Simulation summary

Compound & Symmetry & Theory & Bulk modulus of elasticity [GPa] \\
\hline
Ag5BiSe4 & C2/m & r2SCAN & 38.3 \\
orthorhombic CCrV & P2$_1$2$_1$2 & r2SCAN & 178 \\
rhombohedral Al$_8$ScZr$_3$ & R3m & r2SCAN & 115 \\
orthorhombic AsCuTe$_3$ & Cmc2$_1$ & r2SCAN+rVV10 & 51.1 \\
Cu2P7 & C2/m & r2SCAN & 77.4 \\
monoclinic BaH$_2$O$_4$Sn$_2$ & P2$_1$/m & r2SCAN+rVV10 & 29.8 \\
rhombohedral AgNb$_4$S$_8$ & R3m & r2SCAN+rVV10 & 48.6 \\
tetragonal Al$_2$CoTi & P4/mmm & r2SCAN & 126 \\